DFT results

We ran MS2 on NbMo in Pm-3m and found that its conventional cell volume is 33.39 Å³ and its number of formula units Z is 1.
We ran r²SCAN on Sc2HfIn3 in P4/mmm and found that its unit cell volume is 131.1 Å³ and its number of formula units Z is 1.
When Al32SbN31 in P-43m is calculated with r²SCAN, the unit-cell volume (Z = 1) is 693.1 Å³.
When ZrTiGe2O8 in I-4 is calculated with MACE-MPA-0 (machine-learned potential), the unit-cell volume (24 atoms) is 247.2 Å³ and the volume per atom is 10.30 Å³.